With AM05, we obtain for Ti2TaC (P63/mmc) (at 15 GPa) a calculated E_gap of 0.00 eV. With hybrid DFT (HSE06), we obtain for the (010) surface of monoclinic NaSbS2 (C2/c) (ending in Na over Sb, from the bulk band edges) a surface ionization potential (IP) of 4.69 eV.